| formula | space group | functional | result |
|---|---|---|---|
| ScIn₂GaAl₂N₆ | Cm, No. 8 | PET-OMat-S (machine-learned potential) | unit cell volume 315.7 Å³; number of formula units Z 2 |
| K₄Na₂SbBi | P6̄m2, No. 187 | PET-MAD-S 1.6 (machine-learned potential) | volume of the unit cell 310.6 Å³; number of formula units Z 1 |
| PuOCl | P4/nmm, No. 129 | DFT (r2SCAN) | cell volume V 110.3 Å³; number of atoms in the cell 6; volume per atom 18.38 Å³ |
| Fe₂Al₃ | I4/mmm, No. 139 | r²SCAN+rVV10 | volume of the unit cell 120.3 Å³; number of atoms in the cell 10; volume per atom 12.03 Å³ |